Computed values

r2SCAN gives Na2LiGaF6 in P21/c, no. 14 a distance to the next valence band of 0.00 eV.
r2SCAN+rVV10 gives C14H10Cl4 in P21, no. 4 a distance to the next valence band of 0.00 eV.